First-principles data

LaV3O9 (#11), O self-interstitial; r2SCAN with HSE06 band edges (remark: further charges may be stable); (2+/0) defect level above the top of the valence band: 1.07 eV; (2+/0) defect level below the bottom of the conduction band: 3.13 eV; (0/2-) defect level above the top of the valence band: 2.94 eV; (0/2-) defect level below the bottom of the conduction band: 1.26 eV
CaMn2Bi2 (P-3m1); r²SCAN; crystal density: 6.69 g/cc; decomposition energy (negative if stable): -12 meV/atom; atomization energy per atom: 3.04 eV per atom
AlMoO3 (#11); r2SCAN+U; one-dimensional rms displacement of Al atoms at 298 K: 0.063 angstrom; one-dimensional rms displacement of Mo atoms at 298 K: 0.060 angstrom; one-dimensional rms displacement of O atoms at 298 K: 0.074 angstrom
TaWN2 (Pmc21); HSE; calculated energy band gap: 0.00 eV